Calculated properties

orthorhombic Ba2CdHfO5 (Pnma) / r2SCAN (on a learned potential's structures, which DFT didn't relax again where its forces were small, with any size correction from that potential's own relaxations) (remark: here with no correction for the supercell's size) / interstitial Cu migration barrier along the lowest-energy path: 1.02 eV